Computed values

crystal; space group; functional; result
Ba2HfPbO6; P4/mmm; GGA-PBEsol; "unit cell volume 149.8 Å³; number of formula units Z 1; volume per atom 14.98 Å³"
AlInN7Sc4Y; No. 44; PET-OMat-S (machine-learned potential); volume of the unit cell (28 atoms) 332.3 Å³
BrCa2I3; No. 164; HSE; "cell volume V 215.2 Å³; number of formula units Z 1"
Co2GePt2Si3; No. 6; GGA-PBEsol; "cell volume 108.0 Å³; number of atoms in the cell 8; volume per atom 13.50 Å³"
EuPtAl2Ga; Fmm2; GGA-PBEsol; cell volume V (20 atoms) 384.0 Å³
Pd6SbTa; No. 123; r²SCAN; "conventional cell volume 126.4 Å³; number of atoms in the cell 8; volume per atom 15.80 Å³"
zinc-blende GeSi; No. 216; GFN1-xTB (tight binding); "unit cell volume 185.2 Å³; number of formula units Z 4"
AgCo2Sn4; No. 166; r²SCAN; "conventional cell volume (hexagonal axes) 410.6 Å³; number of formula units Z 3"